MgFeSiO<sub>4</sub> olivine by r2SCAN+U => bulk-to-shear modulus ratio 2.31, v<sub>l</sub> 7.52 km s⁻¹, speed of sound (transverse waves) 3.94 km s⁻¹, v<sub>m</sub> 4.40 km s⁻¹, Debye temperature 595 K, minimum lattice thermal conductivity 1.8 W/m·K [observed: longitudinal speed of sound = 7.66 km/s (olivine structure, polycrystal, bulk density 3.82 g/cm3), transverse speed of sound = 4.18 km/s (olivine structure, polycrystal, bulk density 3.732 g/cm3), Debye temperature = 800 K (α (olivine), 350 to 700 K, calorimetric, mean from high-temperature heat capacity, 350-700 K, DSC)]
MgPd<sub>3</sub>Zn<sub>3</sub> [R-3m] by r2SCAN => computed energy band gap 0.00 eV
Zr2PbN(10-12) slab [P6_3/mmc, no. 194] by r2SCAN => γ<sub>surf</sub> 1.28 J/m^2
Sr2ZnO2Cl2 [C2/m] by HLE17 => hole conductivity effective mass (directional harmonic mean) 2.935 m₀
Mn<sub>3</sub>RhAs<sub>4</sub> [P2/m] by r2SCAN => computed energy band gap 0.00 eV
Ba<sub>3</sub>Pd<sub>2</sub>Ag<sub>2</sub>Zn<sub>4</sub> [P-3m1] by r2SCAN => real part of the dielectric function at 633 nm -6.6, imaginary part of the dielectric constant at a wavelength of 633 nm 14
U<sub>2</sub>V<sub>2</sub>C<sub>3</sub> [C2/m] by r2SCAN => rigidity modulus 132 GPa, Young's modulus E 319 GPa
AlTaO4 [Pbcn], Ti on Ta's site by r2SCAN with HSE06 band edges (remark: further charges may be stable) => zero-phonon line energy E<sub>ZPL</sub> for capture of an electron by the defect with charge 0 3.88 eV, relaxation energy for electron capture in charge state 0 1.28 eV, average phonon energy ⟨ħω⟩ for electron trapping at a defect of charge 0 62 meV, lower-bound Huang-Rhys factor for capture of an electron by the defect with charge 0 20.5, classical ΔE<sub>b</sub> for nonradiative electron capture at charge 0 1.32 eV, peak photon energy emitted if electron capture by the 0 charge state is radiative 2.60 eV
cristobalite-type BAsO4 [I-4], Fe on As's site, in the growth that favours it most by r2SCAN with HSE06 band edges (remark: further charges may be stable) => formation energy at the VBM for charge state -4 23.32 eV
Cu<sub>2</sub>CrS<sub>4</sub> [P-42m], 2D slab, number of layers: 3 by LDA => surface ionization potential 5.69 eV
YNi<sub>2</sub>Ga [P6<sub>3</sub>/mmc], (11-24)-oriented surface, non-spin-polarized by r2SCAN+rVV10 => γ<sub>surf</sub> 1.83 J/m^2
MnGa2Se4 [I-4], (100) surface, ending in half a plane of Se over MnGa2, from the bulk band edges by HSE06 => surface electron affinity χ 4.33 eV
SrZrO<sub>3</sub> [Pnma] by r2SCAN => hole Fröhlich coupling constant 7.5, Fröhlich coupling constant α<sub>e</sub> 2.6
Ca<sub>2</sub>PtAl<sub>4</sub>Ge<sub>2</sub> [I4/mmm] by r2SCAN => DOS at E<sub>F</sub> 0.19 per eV per atom
Tl(0001) on a HfO<sub>2</sub>(101) (tetragonal zirconia structure) substrate by r2SCAN+rVV10 (remark: this method failed a lab check: a work of adhesion's change between two substrates) => work of separation W<sub>sep</sub> 0.48 J/m^2, work of adhesion (capped at twice the metal surface energy) 0.48 J/m^2, wetting angle 89 °
CmTeCl [P4/nmm], evaluated at temperature T = 300 K by r2SCAN+rVV10 => frequency below which phonons contribute 50% of κ<sub>L</sub> in 100 nm grains 71 cm^-1, frequency below which phonons contribute 90% of κ<sub>L</sub> in 100 nm grains 206 cm^-1